{"formula": "MgAl2SiN4", "sg": "No. 31", "xc": "G0W0 from r2SCAN", "calculated least direct gap by G0W0 with spin-orbit coupling [eV]": 6.58, "calculated excess of the least direct gap over the band gap by G0W0 with spin-orbit coupling [eV]": 0.16}
{"formula": "Ba3(BO3)(PO4)", "sg": "P63mc", "xc": "G0W0 from r2SCAN (with r2SCAN's spin-orbit coupling added)", "calculated least direct gap by G0W0 with spin-orbit coupling [eV]": 5.86, "calculated excess of the least direct gap over the band gap by G0W0 with spin-orbit coupling [eV]": 0.00}